r²SCAN+D4 run on full-Heusler Ni₂HfSn finished: unit cell volume = 239.8 Å³, number of formula units Z = 4
r²SCAN+U run on Sr₃LaMn₂Ti₂O₁₂ in R3̄m finished: unit cell volume (hexagonal axes, Z = 3) = 703.8 Å³
r²SCAN run on CsMn₂Be₂As₃ in P4mm finished: unit cell volume (8 atoms) = 169.3 Å³
r²SCAN run on ScZrN₂ in P4/mmm finished: unit cell volume (4 atoms) = 46.76 Å³